Computed values

TiCr [P21/m] / DFT (r2SCAN) / total spin moment: 0.00 μB/formula unit
L12 trinickel silicide / HSEsol / magnetic moment: 0.13 μB per formula unit